Calculations on Zn2AuCu6 (#12) with r²SCAN yield an ε″ (interband, 0.5 eV) of 65, an ε″ (interband, 0.75 eV) of 16, an ε″ (interband, 1 eV) of 6.5, an ε″ (interband, 1.25 eV) of 3.7, an ε″ (interband, 1.5 eV) of 2.2 and an ε″ (interband, 2 eV) of 2.0.
Calculations on GaHfGe (#63) with r²SCAN yield an ε″ (interband, 0.5 eV) of 39, an ε″ (interband, 0.75 eV) of 29, an ε″ (interband, 1 eV) of 23, an ε″ (interband, 1.25 eV) of 21, an ε″ (interband, 1.5 eV) of 19 and an ε″ (interband, 2 eV) of 20.
Calculations on Sr2MgAu (Amm2) with r²SCAN yield an ε″ (interband, 3 eV) of 2.5 and an ε″ (interband, 5 eV) of 3.5.
Calculations on CrMn2Ge (#216) with r²SCAN yield an ε″ (interband, 3 eV) of 12 and an ε″ (interband, 5 eV) of 11.
With r²SCAN, we obtain for Pt7ScCa2As3 (#119) an ε″ (interband, 0.5 eV) of 29, an ε″ (interband, 0.75 eV) of 27, an ε″ (interband, 1 eV) of 37, an ε″ (interband, 1.25 eV) of 37, an ε″ (interband, 1.5 eV) of 30 and an ε″ (interband, 2 eV) of 21.
With r²SCAN, we obtain for Pd3Mo (#166) an ε″ (interband, 3 eV) of 16 and an ε″ (interband, 5 eV) of 6.5.
Calculations on ZnCoNb (#189) with r²SCAN yield an ε″ (interband, 0.5 eV) of 66, an ε″ (interband, 0.75 eV) of 45, an ε″ (interband, 1 eV) of 36, an ε″ (interband, 1.25 eV) of 32, an ε″ (interband, 1.5 eV) of 31 and an ε″ (interband, 2 eV) of 34.
Calculations on Rh3Te4 (#12) with r²SCAN yield an ε″ (interband, 0.5 eV) of 42, an ε″ (interband, 0.75 eV) of 29, an ε″ (interband, 1 eV) of 26, an ε″ (interband, 1.25 eV) of 29, an ε″ (interband, 1.5 eV) of 25 and an ε″ (interband, 2 eV) of 17.
With r²SCAN, we obtain for Nb4Ru7Ge6 (Im-3m) an ε″ (interband, 0.5 eV) of 31, an ε″ (interband, 0.75 eV) of 44, an ε″ (interband, 1 eV) of 30, an ε″ (interband, 1.25 eV) of 34, an ε″ (interband, 1.5 eV) of 39 and an ε″ (interband, 2 eV) of 38.
With r²SCAN, we obtain for Zn8Rh2Ni (#71) an ε″ (interband, 3 eV) of 10 and an ε″ (interband, 5 eV) of 8.3.
Calculations on Sn4AuRh3Ca2 (#115) with r²SCAN yield an ε″ (interband, 3 eV) of 6.6 and an ε″ (interband, 5 eV) of 6.1.
With r²SCAN, we obtain for Zr2PdGa (P4/mmm) an ε″ (interband, 3 eV) of 10 and an ε″ (interband, 5 eV) of 8.5.
With r²SCAN, we obtain for FeSi-type SnRh an ε″ (interband, 0.5 eV) of 20, an ε″ (interband, 0.75 eV) of 50, an ε″ (interband, 1 eV) of 29, an ε″ (interband, 1.25 eV) of 16, an ε″ (interband, 1.5 eV) of 17 and an ε″ (interband, 2 eV) of 22.
Calculations on CaAl2 (P63/mmc) with r²SCAN yield an ε″ (interband, 3 eV) of 19 and an ε″ (interband, 5 eV) of 3.4.
With r²SCAN, we obtain for Ga6Ir5Ru (#71) an ε″ (interband, 3 eV) of 13 and an ε″ (interband, 5 eV) of 7.0.
With r²SCAN, we obtain for BePt4Th2Si3 (#115) an ε″ (interband, 3 eV) of 13 and an ε″ (interband, 5 eV) of 9.8.
Calculations on La5Se7 (C2/m) with r2SCAN+rVV10 yield an ε″ (interband, 0.5 eV) of 3.8, an ε″ (interband, 0.75 eV) of 4.6, an ε″ (interband, 1 eV) of 3.4, an ε″ (interband, 1.25 eV) of 1.1, an ε″ (interband, 1.5 eV) of 0.57 and an ε″ (interband, 2 eV) of 0.71.
Calculations on SnAu6Ag5 (#71) with r²SCAN yield an ε″ (interband, 0.5 eV) of 129, an ε″ (interband, 0.75 eV) of 49, an ε″ (interband, 1 eV) of 28, an ε″ (interband, 1.25 eV) of 18, an ε″ (interband, 1.5 eV) of 11 and an ε″ (interband, 2 eV) of 7.1.
Calculations on AuPd8 (#139) with r²SCAN yield an ε″ (interband, 0.5 eV) of 68, an ε″ (interband, 0.75 eV) of 51, an ε″ (interband, 1 eV) of 41, an ε″ (interband, 1.25 eV) of 33, an ε″ (interband, 1.5 eV) of 27 and an ε″ (interband, 2 eV) of 18.
With r²SCAN, we obtain for Sc4Rh2Ga (R-3m) an ε″ (interband, 3 eV) of 11 and an ε″ (interband, 5 eV) of 11.
Calculations on Pt9MgSc2 (#123) with r²SCAN yield an ε″ (interband, 3 eV) of 17 and an ε″ (interband, 5 eV) of 8.3.
With r²SCAN, we obtain for Sc2ZrGaC (P4/mmm) an ε″ (interband, 3 eV) of 23 and an ε″ (interband, 5 eV) of 11.
With r²SCAN, we obtain for Ga3AuCa3Ge2 (#189) an ε″ (interband, 3 eV) of 15 and an ε″ (interband, 5 eV) of 6.2.
With r²SCAN, we obtain for Pd2HfLa (#166) an ε″ (interband, 0.5 eV) of 48, an ε″ (interband, 0.75 eV) of 45, an ε″ (interband, 1 eV) of 28, an ε″ (interband, 1.25 eV) of 23, an ε″ (interband, 1.5 eV) of 26 and an ε″ (interband, 2 eV) of 17.